| crystal | space group | case | method | remark | result |
|---|---|---|---|---|---|
| TlBSe3 | Cc | conduction electrons | HSE06 with spin–orbit coupling | - | highest power factor over relaxation time (300 K) 6.1 ×10¹⁰ W/(m K² s); highest power factor over relaxation time (600 K) 18 ×10¹⁰ W/(m K² s); highest power factor over relaxation time (900 K) 29 ×10¹⁰ W/(m K² s) |
| ordered ZnTe0.2Se0.8 | I-4m2 | holes in the valence band | HSE06 with spin–orbit coupling | - | highest power factor over relaxation time (300 K) 14 ×10¹⁰ W/(m K² s); highest power factor over relaxation time (600 K) 34 ×10¹⁰ W/(m K² s); highest power factor over relaxation time (900 K) 50 ×10¹⁰ W/(m K² s) |
| Sn3Sr2O8 | C2/m | conduction electrons | r2SCAN with spin–orbit coupling | - | highest power factor over relaxation time (300 K) 2.5 ×10¹⁰ W/(m K² s); highest power factor over relaxation time (600 K) 7.0 ×10¹⁰ W/(m K² s); highest power factor over relaxation time (900 K) 13 ×10¹⁰ W/(m K² s) |
| Sn3SeS2 | P-3m1 | conduction electrons | HSE06 with spin–orbit coupling | - | highest power factor over relaxation time (300 K) 22 ×10¹⁰ W/(m K² s); highest power factor over relaxation time (600 K) 41 ×10¹⁰ W/(m K² s) |
| Y2SrGeN4 | Cmcm | holes in the valence band | HSE06 with spin–orbit coupling | - | highest power factor over relaxation time (300 K) 22 ×10¹⁰ W/(m K² s); highest power factor over relaxation time (600 K) 39 ×10¹⁰ W/(m K² s); highest power factor over relaxation time (900 K) 51 ×10¹⁰ W/(m K² s) |
| Ca4Sb2Te | I-42d | electrons | HSE06 with spin–orbit coupling | - | highest power factor over relaxation time (300 K) 25 ×10¹⁰ W/(m K² s); highest power factor over relaxation time (600 K) 44 ×10¹⁰ W/(m K² s); highest power factor over relaxation time (900 K) 55 ×10¹⁰ W/(m K² s) |
| AuYSrSe3 | P2_1/m | holes in the valence band | HSE06 with spin–orbit coupling | - | highest power factor over relaxation time (300 K) 7.0 ×10¹⁰ W/(m K² s); highest power factor over relaxation time (600 K) 14 ×10¹⁰ W/(m K² s); highest power factor over relaxation time (900 K) 18 ×10¹⁰ W/(m K² s) |
| PdAg2P2O7 | C2/c | holes in the valence band | HSE06 with spin–orbit coupling | - | highest power factor over relaxation time (300 K) 7.7 ×10¹⁰ W/(m K² s); highest power factor over relaxation time (600 K) 11 ×10¹⁰ W/(m K² s); highest power factor over relaxation time (900 K) 12 ×10¹⁰ W/(m K² s) |
| α-copper indium diselenide | - | holes in the valence band | r2SCAN with spin–orbit coupling | The undoped crystal's own electrons and holes change the coefficient by 10 μV/K or more up to 10¹⁹ per cm³ at 300 K, up to 10²⁰ at 600 K and up to 10²⁰ at 900 K, and the second set's often at heavier doping and lower temperature too. Those values, of which some even have their sign reversed, hang on the gap, and on giving electrons and holes the same relaxation time. r2SCAN can close a real gap | highest power factor over relaxation time (with a coefficient of at least 100 microvolt per K, 300 K) 14 ×10¹⁰ W/(m K² s) |
| Hg2CdTe2S | Cmc21 | holes | r2SCAN with spin–orbit coupling | The undoped crystal's own electrons and holes change the coefficient by 10 μV/K or more up to 10¹⁸ per cm³ at 300 K, up to 10¹⁹ at 600 K and up to 10²⁰ at 900 K, and the second set's often at heavier doping and lower temperature too. Those values, of which some even have their sign reversed, hang on the gap, and on giving electrons and holes the same relaxation time. r2SCAN usually makes a gap too narrow. HSE06 gives these bands a gap of 0.47 eV | highest power factor over relaxation time (300 K) 4.8 ×10¹⁰ W/(m K² s); highest power factor over relaxation time (600 K) 13 ×10¹⁰ W/(m K² s); highest power factor over relaxation time (900 K) 23 ×10¹⁰ W/(m K² s) |
| CsK2HoP2O8 | P-3m1 | holes in the valence band | DFT-HSE06 | The holes are so heavy that they may hop rather than move in bands, which the calculation assumes | highest power factor over relaxation time (300 K) 19 ×10¹⁰ W/(m K² s); highest power factor over relaxation time (600 K) 22 ×10¹⁰ W/(m K² s); highest power factor over relaxation time (900 K) 22 ×10¹⁰ W/(m K² s) |
| CuAu-ordered In0.5Al0.5As | P-4m2 | holes in the valence band | r2SCAN with spin–orbit coupling | - | highest power factor over relaxation time (300 K) 7.8 ×10¹⁰ W/(m K² s); highest power factor over relaxation time (600 K) 29 ×10¹⁰ W/(m K² s); highest power factor over relaxation time (900 K) 59 ×10¹⁰ W/(m K² s) |
| normal spinel magnesium aluminum oxide | - | conduction electrons | r2SCAN with spin–orbit coupling | - | highest power factor over relaxation time (300 K) 2.6 ×10¹⁰ W/(m K² s); highest power factor over relaxation time (600 K) 7.2 ×10¹⁰ W/(m K² s); highest power factor over relaxation time (900 K) 13 ×10¹⁰ W/(m K² s) |
| YMgIn | P-62m | electrons | r2SCAN with spin–orbit coupling | The undoped crystal's own electrons and holes change the coefficient by 10 μV/K or more up to 10²¹ per cm³ at 300 K, up to 10²¹ at 600 K and up to 10²¹ at 900 K, and the second set's often at heavier doping and lower temperature too. Those values hang on the overlap, and on giving electrons and holes the same relaxation time. r2SCAN can close a real gap. HSE06 gives these bands no gap | highest power factor over relaxation time (300 K) 2.4 ×10¹⁰ W/(m K² s); highest power factor over relaxation time (600 K) 9.2 ×10¹⁰ W/(m K² s); highest power factor over relaxation time (900 K) 14 ×10¹⁰ W/(m K² s) |
| MgCu2O4 | I4_1/a | holes in the valence band | r2SCAN with spin–orbit coupling | The undoped crystal's own electrons and holes change the coefficient by 10 μV/K or more up to 10¹⁸ per cm³ at 600 K and up to 10¹⁹ at 900 K, and the second set's often at heavier doping and lower temperature too. Those values, of which some even have their sign reversed, hang on the gap, and on giving electrons and holes the same relaxation time. r2SCAN usually makes a gap too narrow; The holes are so heavy that they may hop rather than move in bands, which the calculation assumes | highest power factor over relaxation time (300 K) 19 ×10¹⁰ W/(m K² s); highest power factor over relaxation time (600 K) 19 ×10¹⁰ W/(m K² s); highest power factor over relaxation time (900 K) 19 ×10¹⁰ W/(m K² s) |
| SrTiGeO5 | P21/c | electrons | HSE06 with spin–orbit coupling | - | highest power factor over relaxation time (300 K) 8.5 ×10¹⁰ W/(m K² s); highest power factor over relaxation time (600 K) 21 ×10¹⁰ W/(m K² s); highest power factor over relaxation time (900 K) 34 ×10¹⁰ W/(m K² s) |
| BaAlSiH | P3m1 | electrons | HSE06 with spin–orbit coupling | - | highest power factor over relaxation time (300 K) 18 ×10¹⁰ W/(m K² s); highest power factor over relaxation time (600 K) 41 ×10¹⁰ W/(m K² s); highest power factor over relaxation time (900 K) 67 ×10¹⁰ W/(m K² s) |
| Al2Te5 | C2/m | conduction electrons | HSE06 with spin–orbit coupling | - | highest power factor over relaxation time (300 K) 5.7 ×10¹⁰ W/(m K² s); highest power factor over relaxation time (600 K) 19 ×10¹⁰ W/(m K² s); highest power factor over relaxation time (900 K) 37 ×10¹⁰ W/(m K² s) |
| BeZnTe2 | Pmn2_1 | conduction electrons | HSE06 with spin–orbit coupling | - | highest power factor over relaxation time (300 K) 23 ×10¹⁰ W/(m K² s); highest power factor over relaxation time (600 K) 66 ×10¹⁰ W/(m K² s); highest power factor over relaxation time (900 K) 110 ×10¹⁰ W/(m K² s) |
| cesium monouranate (Cs2UO4) | I4/mmm | holes in the valence band | HSE06 with spin–orbit coupling | - | highest power factor over relaxation time (300 K) 9.4 ×10¹⁰ W/(m K² s); highest power factor over relaxation time (600 K) 25 ×10¹⁰ W/(m K² s); highest power factor over relaxation time (900 K) 39 ×10¹⁰ W/(m K² s) |
| AgSbS2O8 | R-3 | conduction electrons | HSE06 with spin–orbit coupling | - | highest power factor over relaxation time (300 K) 3.2 ×10¹⁰ W/(m K² s); highest power factor over relaxation time (600 K) 7.4 ×10¹⁰ W/(m K² s); highest power factor over relaxation time (900 K) 9.8 ×10¹⁰ W/(m K² s) |
| thallium oxalate (Tl2C2O4) | P2_1/c | holes in the valence band | r2SCAN with spin–orbit coupling | - | highest power factor over relaxation time (300 K) 19 ×10¹⁰ W/(m K² s); highest power factor over relaxation time (600 K) 32 ×10¹⁰ W/(m K² s); highest power factor over relaxation time (900 K) 36 ×10¹⁰ W/(m K² s) |
| stannous sulfate (SnSO4) | Pnma | conduction electrons | r2SCAN with spin–orbit coupling | - | highest power factor over relaxation time (with a coefficient of at least 100 microvolt per K, 300 K) 8.9 ×10¹⁰ W/(m K² s) |
| antifluorite rubidium telluride | - | conduction electrons | HSE06 with spin–orbit coupling | - | highest power factor over relaxation time (300 K) 2.3 ×10¹⁰ W/(m K² s); highest power factor over relaxation time (600 K) 6.4 ×10¹⁰ W/(m K² s); highest power factor over relaxation time (900 K) 11 ×10¹⁰ W/(m K² s) |
| orthorhombic barium metaniobate | C222_1 | conduction electrons | r2SCAN with spin–orbit coupling | - | highest power factor over relaxation time (300 K) 24 ×10¹⁰ W/(m K² s); highest power factor over relaxation time (600 K) 35 ×10¹⁰ W/(m K² s); highest power factor over relaxation time (900 K) 42 ×10¹⁰ W/(m K² s) |
| NaCl-type tin monoselenide | - | conduction electrons | HSE06 with spin–orbit coupling | - | highest power factor over relaxation time (300 K) 25 ×10¹⁰ W/(m K² s); highest power factor over relaxation time (600 K) 48 ×10¹⁰ W/(m K² s); highest power factor over relaxation time (900 K) 77 ×10¹⁰ W/(m K² s) |
| Ga4Ca3O9 | Cmm2 | conduction electrons | r2SCAN with spin–orbit coupling | - | highest power factor over relaxation time (300 K) 2.5 ×10¹⁰ W/(m K² s); highest power factor over relaxation time (600 K) 7.0 ×10¹⁰ W/(m K² s); highest power factor over relaxation time (900 K) 12 ×10¹⁰ W/(m K² s) |
| strontium metavanadate (SrV2O6) | P-31m | conduction electrons | r2SCAN with spin–orbit coupling | - | highest power factor over relaxation time (300 K) 22 ×10¹⁰ W/(m K² s); highest power factor over relaxation time (600 K) 41 ×10¹⁰ W/(m K² s); highest power factor over relaxation time (900 K) 53 ×10¹⁰ W/(m K² s) |
| magnesium cyanamide (MgCN2) | R-3m | conduction electrons | HSE06 with spin–orbit coupling | - | highest power factor over relaxation time (300 K) 14 ×10¹⁰ W/(m K² s); highest power factor over relaxation time (600 K) 39 ×10¹⁰ W/(m K² s); highest power factor over relaxation time (900 K) 70 ×10¹⁰ W/(m K² s) |
| Zn4SeS3 | P-43m | electrons | HSE06 with spin–orbit coupling | - | highest power factor over relaxation time (300 K) 1.8 ×10¹⁰ W/(m K² s); highest power factor over relaxation time (600 K) 4.8 ×10¹⁰ W/(m K² s); highest power factor over relaxation time (900 K) 8.6 ×10¹⁰ W/(m K² s) |
| barium hexafluorotitanate (BaTiF6) | R-3m | holes in the valence band | r2SCAN with spin–orbit coupling | - | highest power factor over relaxation time (300 K) 9.7 ×10¹⁰ W/(m K² s); highest power factor over relaxation time (600 K) 22 ×10¹⁰ W/(m K² s); highest power factor over relaxation time (900 K) 28 ×10¹⁰ W/(m K² s) |
| Ba3BO3P | P6_3/mmc | conduction electrons | HSE06 with spin–orbit coupling | - | highest power factor over relaxation time (300 K) 8.9 ×10¹⁰ W/(m K² s); highest power factor over relaxation time (600 K) 25 ×10¹⁰ W/(m K² s) |